DFT results

Task: estimate the r²SCAN with HSE06 band edges result for a ruthenium-on-tin substitution (Ru_Sn) in rutile SnO₂ (P4₂/mnm, #136).
Answer: zero-phonon energy for hole capture at a centre of charge 0 1.69 eV, relaxation energy for hole capture in charge state 0 0.59 eV, average phonon energy ⟨ħω⟩ for hole trapping at a defect of charge 0 72 meV, lower bound on the Huang–Rhys factor S for hole capture in charge state 0 8.1, classical hole capture barrier (q = 0) 0.52 eV and emission peak energy for radiative hole capture in charge state 0 1.10 eV

Task: estimate the DD-RSH-CAM result for interstitial Ta in ZnTe (F-43m).
Answer: zero-phonon energy for hole capture at a centre of charge +1 1.66 eV, relaxation energy for hole capture in charge state +1 0.25 eV, average phonon energy ⟨ħω⟩ for hole trapping at a defect of charge +1 18 meV, lower bound on the Huang–Rhys factor S for hole capture in charge state +1 14.0, classical hole capture barrier (q = +1) 1.94 eV and emission peak energy for radiative hole capture in charge state +1 1.41 eV

Q: What does DFT-HSE06 give for a sulfur-on-fluorine substitution (S_F) in rutile MgF₂ (P4₂/mnm, #136) (remark: further charges may be stable)?
A: The zero-phonon energy for hole capture at a centre of charge -1 is 5.66 eV and the average phonon energy ⟨ħω⟩ for hole trapping at a defect of charge -1 is 59 meV.

Q: What does r²SCAN+rVV10 with HSE06 band edges give for a germanium-on-selenium substitution (Ge_Se) in 2H-WSe₂ (P6₃/mmc, #194)?
A: The zero-phonon line for electron capture in charge state 0 is 1.03 eV, the relaxation energy E_rel (electron capture, initial charge 0) is 0.32 eV, the average phonon energy ⟨ħω⟩ for electron trapping at a defect of charge 0 is 21 meV, the lower-bound estimate of the Huang–Rhys parameter S for electron trapping in charge state 0 is 15.1, the classical barrier for nonradiative electron capture in the 0 charge state is 0.40 eV and the PL peak position for radiative electron capture by the 0 charge state is 0.71 eV.

Task: estimate the r²SCAN with HSE06 band edges result for a lithium-on-zinc substitution (Li_Zn) in ordered ZnGe₀.₅Si₀.₅N₂ (P2₁, #4) (site 2a at 0.08 0 0.37) (remark: further charges may be stable).
Answer: zero-phonon line for electron capture in charge state 0 3.42 eV, relaxation energy E_rel (electron capture, initial charge 0) 0.73 eV, average phonon energy ⟨ħω⟩ for electron trapping at a defect of charge 0 67 meV, lower-bound estimate of the Huang–Rhys parameter S for electron trapping in charge state 0 11.0, classical barrier for nonradiative electron capture in the 0 charge state 2.46 eV and PL peak position for radiative electron capture by the 0 charge state 2.68 eV

Q: What does r²SCAN+rVV10 with HSE06 band edges give for a nitrogen-on-oxygen substitution (N_O) in SrSn₂Cl₆·5H₂O (C2/c, #15) (site 8f at 0.18 0.07 0.32)?
A: The zero-phonon line for electron capture in charge state 0 is 3.55 eV, the relaxation energy E_rel (electron capture, initial charge 0) is 1.39 eV, the average phonon energy ⟨ħω⟩ for electron trapping at a defect of charge 0 is 44 meV, the classical barrier for nonradiative electron capture in the 0 charge state is 0.84 eV, the PL peak position for radiative electron capture by the 0 charge state is 2.16 eV and the photoluminescence linewidth at 300 K for recombination of a conduction-band electron with the defect in charge state 0 is 0.70 eV.

Task: estimate the r²SCAN+rVV10 with HSE06 band edges result for Sr vacancy in Sr3TeS2 (Immm) (site 4i at 0 0 0.32) (remark: further charges may be stable).
Answer: zero-phonon line for electron capture in charge state -1 1.72 eV, relaxation energy E_rel (electron capture, initial charge -1) 0.59 eV, average phonon energy ⟨ħω⟩ for electron trapping at a defect of charge -1 17 meV, lower-bound estimate of the Huang–Rhys parameter S for electron trapping in charge state -1 34.8, classical barrier for nonradiative electron capture in the -1 charge state 0.54 eV and PL peak position for radiative electron capture by the -1 charge state 1.13 eV

Q: What does r²SCAN with HSE06 band edges give for a molybdenum-on-vanadium substitution (Mo_V) in SrV₂O₆ (C2/m, #12) (remark: The perfect crystal gains by a distortion that a defect or a carrier set off in another calculation, so it is probably unstable at 0 K, and these numbers are for the undistorted form)?
A: The zero-phonon energy for hole capture at a centre of charge 0 is 3.15 eV, the relaxation energy for hole capture in charge state 0 is 0.57 eV, the average phonon energy ⟨ħω⟩ for hole trapping at a defect of charge 0 is 79 meV, the emission peak energy for radiative hole capture in charge state 0 is 2.58 eV and the FWHM at 300 K of the luminescence from hole capture by a centre of charge 0 is 0.52 eV.